Calculated properties

BaCd$_3$F$_8$ (Pm$\bar{3}$m); PET-OMAD-S (machine-learned potential); elastic Debye temperature: 251.8 K